As3Be3Sc (R-3, no. 148) | r2SCAN shifted to the HSE06 gap | computed absorption edge offset above E_g: 0.72 eV | direct absorption onset at α = 10 μm⁻¹: 1.81 eV | direct absorption coefficient at 589 nm: 19 per μm | ideal solar cell efficiency for a 0.5 μm thick absorber with direct absorption only: 8.3 %
Cu2GeSe4Sr (Pmn21, no. 31) | r2SCAN+rVV10 | formation energy from the elements: -0.74 eV/atom
LaCo6Ga6 (Immm) | r²SCAN | 4s-projected electron count per Ga site in the occupied bands: 1.1 | gallium 4s band centre (filled states only, Fermi level at zero): -6.71 eV | 4p-projected electron count per Ga site in the occupied bands: 2.3 | gallium 4p band centre (filled states only, Fermi level at zero): -3.86 eV
Os3Ta on amorphous SiO2 | r2SCAN with HSE06 band edges (remark: a learned potential made the glass; doubtful) | p-type Schottky barrier height: 4.955 eV
InGa6Sb4As3 (R3m) | r²SCAN | ρ: 5.449 g/cc | mean nearest-neighbour (NN) spacing: 2.558 Å | a-axis length: 4.242 Å | c-axis lattice parameter: 73.03 Å | ⟨d_NN⟩ (Sb site, 4-fold coordination): 2.649 Å
Na3Ca2OsO6 (C2/m) | HSE06 | computed smallest direct gap: 3.00 eV
Au3Pd (I4/mmm, no. 139) | r²SCAN | K_0: 161 GPa
At6Pb2Sn (C2/m, no. 12) | r2SCAN+rVV10 | closest Sn–At contact distance: 3.27 Å | closest Pb–At contact distance: 3.31 Å